r²SCAN gives Sc$_{4}$Ir$_{5}$Al (P4/mmm) a bulk elastic modulus of 192 GPa.